First-principles data

r²SCAN gives the Ca 2p core level of BaCa2Al9 in R-3m (reference: calcium, in space group 225) a binding energy relative to the Fermi level of 345.20 eV, a core-electron binding energy shift (ΔCEBE) of -1.00 eV, an initial-state term of the binding energy shift ΔE$_B$ of -1.21 eV and a relaxation contribution to the binding energy shift of 0.21 eV.
r²SCAN gives the Rh 3d core level of LaRh$_4$O$_8$ in R$\bar{3}$m (reference: rhodium, in space group 225) a binding energy relative to the Fermi level of 308.12 eV, a core-electron binding energy shift (ΔCEBE) of 0.92 eV, an initial-state term of the binding energy shift ΔE$_B$ of 0.15 eV and a relaxation contribution to the binding energy shift of 0.76 eV.
r²SCAN predicts that the Sn 3d core level of CoSn$_3$ in Cmce (reference: white tin, in space group 141) has a binding energy relative to the Fermi level of 485.05 eV, a core-electron binding energy shift (ΔCEBE) of 0.15 eV, an initial-state term of the binding energy shift ΔE$_B$ of -0.01 eV and a relaxation contribution to the binding energy shift of 0.16 eV.
r²SCAN gives the Mo 3d core level of V$_5$Mo$_4$Al in P4/mmm (reference: molybdenum, in space group 229) a binding energy relative to the Fermi level of 227.00 eV, a core-electron binding energy shift (ΔCEBE) of -0.90 eV, an initial-state term of the binding energy shift ΔE$_B$ of -0.90 eV and a relaxation contribution to the binding energy shift of 0.00 eV.
r²SCAN gives the Ag 3d core level of LaAg$_8$Zn$_4$ in I4/mmm (reference: silver, in space group 225) a binding energy relative to the Fermi level of 368.58 eV, a core-electron binding energy shift (ΔCEBE) of 0.28 eV, an initial-state term of the binding energy shift ΔE$_B$ of 0.33 eV and a relaxation contribution to the binding energy shift of -0.06 eV.
r²SCAN predicts that the As 3d core level of In$_4$Sb$_3$As in P$\bar{4}$3m (reference: arsenic, in space group 166) has a binding energy relative to the Fermi level of 40.41 eV, a core-electron binding energy shift (ΔCEBE) of -1.29 eV, an initial-state term of the binding energy shift ΔE$_B$ of -1.18 eV and a relaxation contribution to the binding energy shift of -0.11 eV.
r²SCAN gives the N 1s core level of gamma-Nb4N3 in I4/mmm (reference: TiN, in space group 225) a binding energy relative to the Fermi level of 397.55 eV, a core-electron binding energy shift (ΔCEBE) of 0.38 eV, an initial-state term of the binding energy shift ΔE$_B$ of 0.36 eV and a relaxation contribution to the binding energy shift of 0.02 eV.
r²SCAN predicts that the As 3d core level of PdAsS in P2$_1$3 (reference: arsenic, in space group 166) has a binding energy relative to the Fermi level of 41.30 eV, a core-electron binding energy shift (ΔCEBE) of -0.40 eV, an initial-state term of the binding energy shift ΔE$_B$ of -0.16 eV and a relaxation contribution to the binding energy shift of -0.23 eV.
r²SCAN predicts that the Co 2p core level of CsCl-type CoAl (reference: CoTe2, in space group 164) has a binding energy relative to the Fermi level of 778.29 eV, a core-electron binding energy shift (ΔCEBE) of 0.23 eV, an initial-state term of the binding energy shift ΔE$_B$ of 0.34 eV and a relaxation contribution to the binding energy shift of -0.11 eV.
r²SCAN predicts that the Te 3d core level of Ge2TeSe in Pm (reference: NiTe2, in space group 164) has a binding energy relative to the Fermi level of 573.16 eV, a core-electron binding energy shift (ΔCEBE) of 0.54 eV, an initial-state term of the binding energy shift ΔE$_B$ of -0.10 eV and a relaxation contribution to the binding energy shift of 0.64 eV.
r²SCAN gives the Ta 4f core level of C40 TaSi$_2$ (reference: tantalum, in space group 229) a binding energy relative to the Fermi level of 22.42 eV, a core-electron binding energy shift (ΔCEBE) of 0.82 eV, an initial-state term of the binding energy shift ΔE$_B$ of 0.68 eV and a relaxation contribution to the binding energy shift of 0.14 eV.
r²SCAN predicts that the Pd 3d core level of YPdSi in Pmmn (reference: palladium, in space group 225) has a binding energy relative to the Fermi level of 336.90 eV, a core-electron binding energy shift (ΔCEBE) of 1.82 eV, an initial-state term of the binding energy shift ΔE$_B$ of 1.12 eV and a relaxation contribution to the binding energy shift of 0.70 eV.